{"formula": "NbS2F", "sg": "Amm2", "xc": "vdW-DF-cx", "unit-cell volume [Å³]": 384.3, "number of formula units Z": 4}